- tetragonal NiLaP2 (I-4m2): DFT-r2SCAN energy above hull (E_hull) 61 meV/atom, atomisation energy per atom 4.95 eV atom⁻¹, total density of states (TDOS) at EF 0.42 per eV per atom, band-structure Sommerfeld coefficient γ_band 3.92 mJ/(mol K²), density ρ 5.84 g/cm³
- Mg4Au (I4/m): DFT-r2SCAN energy above hull (E_hull) 87 meV/atom, atomisation energy per atom 2.31 eV atom⁻¹, total density of states (TDOS) at EF 0.33 per eV per atom, band-structure Sommerfeld coefficient γ_band 3.85 mJ/(mol K²), density ρ 4.82 g/cm³, formation energy E_f calculated with spin–orbit coupling (SOC) -0.267 eV atom⁻¹
- rhombohedral Zn3Ca4 (R-3m): DFT-r2SCAN energy above hull (E_hull) 57 meV/atom, atomisation energy per atom 1.98 eV atom⁻¹, total density of states (TDOS) at EF 0.52 per eV per atom, band-structure Sommerfeld coefficient γ_band 8.54 mJ/(mol K²), density ρ 3.05 g/cm³
- tetragonal Cu3FeSc4 (P4/mmm): DFT-r2SCAN energy above hull (E_hull) 60 meV/atom, atomisation energy per atom 4.23 eV atom⁻¹, total density of states (TDOS) at EF 0.88 per eV per atom, band-structure Sommerfeld coefficient γ_band 16.56 mJ/(mol K²), density ρ 5.26 g/cm³
- tetragonal AlPd6Sc (P4/mmm): DFT-r2SCAN energy above hull (E_hull) 21 meV/atom, atomisation energy per atom 4.77 eV atom⁻¹, total density of states (TDOS) at EF 0.71 per eV per atom, band-structure Sommerfeld coefficient γ_band 13.36 mJ/(mol K²), density ρ 9.77 g/cm³
- Au5Sn (P-1): DFT-r2SCAN energy above hull (E_hull) 57 meV/atom, atomisation energy per atom 3.38 eV atom⁻¹, total density of states (TDOS) at EF 0.32 per eV per atom, band-structure Sommerfeld coefficient γ_band 4.56 mJ/(mol K²), density ρ 16.56 g/cm³, formation energy E_f calculated with spin–orbit coupling (SOC) 0.021 eV atom⁻¹; vs experiment: Au5Sn (ζ', hcp, R32): density 17.08 g/cm³; Au5Sn (ζ′, hcp, R32): formation enthalpy -34.8 kJ/mol
- tetragonal SnVLa (P4/nmm): DFT-r2SCAN energy above hull (E_hull) 121 meV/atom, atomisation energy per atom 4.45 eV atom⁻¹, total density of states (TDOS) at EF 0.25 per eV per atom, band-structure Sommerfeld coefficient γ_band 1.80 mJ/(mol K²), density ρ 6.24 g/cm³, formation energy E_f calculated with spin–orbit coupling (SOC) -0.494 eV atom⁻¹
- monoclinic PuPa2Ca3P6 (C2/m): DFT-r2SCAN energy above hull (E_hull) 18 meV/atom, atomisation energy per atom 5.02 eV atom⁻¹, total density of states (TDOS) at EF 0.56 per eV per atom, band-structure Sommerfeld coefficient γ_band 15.7 mJ/(mol K²), density ρ 5.83 g/cm³, formation energy E_f calculated with spin–orbit coupling (SOC) -1.488 eV atom⁻¹